Q: What does SevenNet-0 (machine-learned potential) give for W3Ta (P2/m, monoclinic)?
A: The unit cell volume (4 atoms) is 66.53 Å³.

Task: estimate the PET-OMAD-S (machine-learned potential) result for Sn2Pd3Ca2 (R3m, rhombohedral).
Answer: unit cell volume (hexagonal axes) 435.2 Å³ and number of formula units Z 3

Q: What does DFT-PBEsol give for Al5Ge3 (P1, triclinic)?
A: The unit cell volume is 157.4 Å³, the number of atoms in the cell is 8 and the volume per atom is 19.67 Å³.

Task: estimate the DFT-r2SCAN result for La2CaSi6 (P6/mmm, hexagonal).
Answer: unit cell volume 192.1 Å³ and number of atoms in the cell 9

Task: estimate the DFT-PBEsol result for HfZnAl (Imma).
Answer: unit cell volume (Z = 4) 195.2 Å³ and volume per atom 16.27 Å³

Q: What does DFT-PBE give for RuAs4 (P21/c)?
A: The unit cell volume (10 atoms) is 193.1 Å³ and the volume per atom is 19.31 Å³.

Q: What does r2SCAN+U give for U2Ce3O10 (Immm, orthorhombic)?
A: The unit cell volume is 410.7 Å³ and the number of formula units Z is 2.

Q: What does PET-OMat-S (machine-learned potential) give for In4BSb5 (R3m)?
A: The unit cell volume (hexagonal axes, Z = 3) is 983.5 Å³.

Task: estimate the PET-OMat-S (machine-learned potential) result for Cr2ZnSe4 (Fd-3m, cubic).
Answer: unit cell volume 1189 Å³ and number of formula units Z 8

Q: What does MS2 give for NbSrNO2 (P4mm, tetragonal)?
A: The unit cell volume is 70.38 Å³ and the number of formula units Z is 1.

Q: What does PBEsol0+SOC give for Ga2AsP (Cmmm)?
A: The unit cell volume (16 atoms) is 354.9 Å³ and the volume per atom is 22.18 Å³.

Q: What does DFT-r2SCAN give for Ge2WN4 (P6_3/mmc, hexagonal)?
A: The unit cell volume is 161.3 Å³, the number of atoms in the cell is 14 and the volume per atom is 11.52 Å³.